First-principles data

Crystal  Symmetry  Functional  Result
WZrSi₂  No. 26  SevenNet-0 (machine-learned potential)  unit cell volume (Z = 2) 128.6 Å³
ordered ZnPSe₂.₅S₀.₅  No. 1  HSE06+D3  unit cell volume (10 atoms) 227.1 Å³; volume per atom 22.71 Å³
Ba₃Fe₂RuO₉  No. 166  r²SCAN  volume of the conventional unit cell (hexagonal axes, 90 atoms) 1210 Å³
Y2Au2Zn2Hg  C2/m  PET-MAD-S 1.6 (machine-learned potential)  volume of the unit cell (Z = 2) 287.4 Å³; volume per atom 20.53 Å³